DFT results

r2SCAN predicts that ZnNbTa (No. 67) has a states at the Fermi level per eV per atom of its element (Ta 5d) of 0.81, a states at the Fermi level per eV per atom of its element (Nb 4d) of 0.97 and a states at the Fermi level per eV per atom of its element (Zn 3d) of 0.012.
r²SCAN+rVV10 shifted to the HSE06 gap gives Pu₂CsCl₅ (No. 71) a refractive index at long wavelengths of 2.44, an electronic permittivity of 5.95, a refractive index at 589 nm of 1.61, a birefringence at long wavelengths of 0.675, a birefringence at 589 nm of 0.454 and an onset of direct absorption at 1 per μm of 1.17 eV.
r²SCAN+rVV10 gives In₂TlBr₃ (No. 11) a computed least direct gap with spin-orbit coupling of 1.84 eV.
r2SCAN predicts that Ti2CoRuGe2 (Pmc21) has a computed band gap of 0.00 eV.
r2SCAN gives TaVO4 (Cmmm) a formation energy of -2.90 eV/atom.
r²SCAN and r²SCAN+rVV10 predicts that C₂H₂N₈O₃Pb (No. 15) has a static dielectric constant of 12.7.
r2SCAN predicts that CaLa2Mg9 (R-3m) has a permittivity at 633 nm (ε1) of -15 and a permittivity at 633 nm (ε2) of 16.
r²SCAN+U predicts that VNbSr₂O₆ (No. 87) has a distance to the next valence band of its spin of 0.00 eV.
r²SCAN+rVV10 with HSE06 band edges gives Al3Sc(111) on LaAlO3(10−10) (rhombohedral perovskite structure) an electron barrier of 1.22 eV.
r²SCAN with spin–orbit coupling predicts that CaCuSbSe3 (P21/m) has a valence spin splitting of 0.00 meV, a valence spin splitting coefficient α of 0.00 eV Å, a conduction spin splitting of 0.00 meV and a conduction spin splitting coefficient α of 0.00 eV Å.
r2SCAN predicts that KPO₂NH (No. 148) has a gap slope with pressure of 124 meV/GPa, a computed gap slope with log volume of -4.43 eV, a computed least direct gap slope with log volume of -4.57 eV and a hydrostatic bulk modulus of 35.7 GPa.
optB88-vdW predicts that ordered GaP₀.₈Sb₀.₂ (No. 119) has a formation energy of -0.32 eV/atom.
r²SCAN+U predicts that the (11-26) facet of ZnNiB₂O₆ (No. 148) (non-spin-polarized) has a surface energy of 1.87 J/m2.
PBEsol+DMFT at 600 K with no U on the anions predicts that Ti₄Fe₂ZnCaO₁₂ (No. 71) (double counting: following, bands: pbesol, kelvin: 600, wavelength: 633) has a gap of the paramagnet in DMFT's optics of 0.4 eV, a reflectance at 633 nm by DMFT of 24 %, an absorption coefficient at 633 nm by DMFT of 7.7 per μm, a photon energy at which an insulator's absorption reaches 5 per μm by DMFT of 1.4 eV and a solar absorptance of an insulator's 200 nm film by DMFT of 64 %.
r2SCAN predicts that the (0001) surface of Ta6Zn7 (R-3m) (ending in Ta over Zn and, on the other side, ending in 3 Zn over Ta) has a mean surface energy of 2.25 J/m² and a mean tensile surface stress averaged over directions of 2.4 N/m.
r2SCAN gives AuGaCr4S8 (F-43m) a band centre from the valence band top (filled shells, Cr 3d) of -2.26 eV, an electrons per atom (filled shells, S 3p) of 4.7 and a band centre from the valence band top (filled shells, S 3p) of -3.39 eV.